Computed values

r²SCAN run on Sc₄PTe₂Se (space group P2/m) (remark: metallic, and in good metals electrons carry most of the heat) finished: Pugh's ratio B/G = 1.56, longitudinal sound velocity v_L = 5.37 km/s, shear sound velocity = 3.16 km/s, average sound velocity = 3.50 km/s, θ_D = 370 K, κ_L,min = 0.82 W/mK
r²SCAN run on BaV₂SiO₈ (space group P3̄) finished: distance to the convex hull = 36 meV/atom, E_coh = 6.08 eV per atom, density = 3.96 g cm⁻³
r2SCAN+rVV10 run on thallium hexachloroplatinate (space group Fm3̄m) finished: high-frequency edge of the phonon DOS = 350 1/cm, mean phonon frequency = 150 1/cm, Debye temperature Θ_D based on the mean phonon frequency ⟨ω⟩ = 287 K, width of the largest phonon bandgap = 125 1/cm, phonon zero-point energy E_ZP = 27.9 meV/atom, specific heat c_v at 298 K = 0.258 J g⁻¹ K⁻¹
r2SCAN with HSE06 band edges run on NdSF (space group P4/nmm), Mg on Nd's site, in the growth that favours it most (remark: further charges may be stable) finished: E_form (E_F at midgap) = 1.66 eV
r2SCAN+SOC run on Hf₅ZrN₅ (space group C2/m) finished: density of electronic states g(E) within roughly 0.4 eV on either side of the Fermi level = 0.336 states/eV per atom
HISS run on La₂OSe₂ (1 1 0) surface (space group Cmc2₁), t_film = 8.0 Å finished: valence band maximum below the vacuum level = 5.83 eV
HSE06 run on CsFeScF₆ (space group C2) finished: maximum absolute site-projected moment within Fe spheres = 3.50 Bohr magnetons
BEEF-vdW run on HfSn2Se6 (space group R-3), +1.2% uniaxial strain along [11-20] finished: strain energy per atom = 0.916 meV/atom, applied uniaxial stress (σ > 0 for tension) = 0.820 GPa
r2SCAN+D3(BJ)-ATM run on Ti₂TaNb₈ (1 1 0) surface (space group C2/m), t_film = 8.6 Å finished: density of electronic states g(E) within roughly 0.2 eV on either side of the Fermi level = 1.339 states/eV per atom
r2SCAN+rVV10 shifted to the HSE06 gap run on C₁₇H₁₃FN₂OS (space group P1̄) finished: n at 589 nm along the indicatrix axis 55° from the crystallographic c axis = 1.72, n(589 nm) at 36° from the a axis = 2.09, n at 589 nm along the indicatrix axis 47° from the crystallographic c axis = 2.55
HSE06 run on rhodium oxyhydroxide (space group Pmn2₁) finished: calculated E_g (direct) = 3.24 eV, calculated band-gap energy (incl. SOC) = 2.78 eV
r2SCAN+rVV10 with HSE06 band edges run on Pt(111) on CdF2(111) (fluorite structure) finished: n-type barrier height = 1.36 eV
PET-MAD-S 1.6 (machine-learned potential) run on Mg₅HgSSe₅ (space group R3) finished: lowest zone-centre optic mode frequency (negative when imaginary) = 42.55 1/cm
r²SCAN run on Tb(SeO3)Cl (space group Pnma) finished: √⟨u²⟩ per Cartesian component for Tb at 0 K = 0.034 Å, √⟨u²⟩ per Cartesian component for Se at 0 K = 0.041 Å, √⟨u²⟩ per Cartesian component for Cl at 0 K = 0.066 Å, √⟨u²⟩ per Cartesian component for O at 0 K = 0.066 Å
HSE06 run on LiWF5 (space group C2/c) finished: calculated band gap E_g = 2.51 eV
r²SCAN run on Fe₂Co₂Ge (101̄1) surface (space group R3̄m), outermost layer a half-occupied layer of Ge, subsurface Fe finished: E_surf = 2.18 J m-2
r2SCAN+rVV10 run on C₉H₄MnN₂O₄ (1 0 3̄) surface (space group P2₁/c), outermost layer O (out of C₃ONH), subsurface H (out of COH₂), C (out of MnC₂ON), CH (out of C₂OH), CO (out of C₂OH), MnCON (out of MnC₂ON), COH (out of COH₂), C₃ONH, 2 C, C₃NH (out of C₃ONH) and COH₂ finished: local moment on the manganese atoms nearest the surface = 4.01 Bohr magnetons
r²SCAN run on Ag₂AlF₅ (space group Immm), evaluated at temperature T = 300 K finished: ω at 50% κ_ph accumulation = 69 1/cm, ω at 90% κ_ph accumulation = 437 1/cm
r²SCAN run on Nb₁₂RuIn₃ (space group Pmmm) finished: Im ε_inter at ħω = 3 eV = 17, Im ε_inter at ħω = 5 eV = 10
r²SCAN run on BaZnSn (space group P63/mmc) finished: Bader volume averaged over Ba sites = 30.3 Å3, Bader volume averaged over Zn sites = 24.6 Å3, Bader volume averaged over Sn sites = 40.2 Å3
r²SCAN run on Ta₄AlC₂As (space group P6̄m2) finished: product of resistivity and electron mean free path along the least favourable axis = 62.4 ×10⁻¹⁶ Ω m²
r2SCAN+rVV10 run on C12H10Cl2CuN2O5 (space group P-1) finished: V_zz(Cu) = -9.06 ×10²¹ V/m², Cu-site field-gradient asymmetry parameter = 0.02, magnitude of C_Q(Cu) = 48.2 MHz, highest NQR transition frequency for Cu = 24.1 MHz
GGA-PBEsol run on AuCuSc₂Te₄ (space group I4̄2m) finished: formation enthalpy = -0.54 eV per atom
rVV10 run on ordered MoSe₀.₅Te₁.₅ (space group Pm), -3% uniaxial deformation along [100] finished: lowest zone-centre optic mode frequency (negative when imaginary) = 93.87 1/cm